Computed values

When wurtzite ZnS (space group P63mc) (starting prototype: wurtzite) is calculated with GGA-PBEsol, the total energy with respect to the P3m1 structure is 2.15 meV atom⁻¹.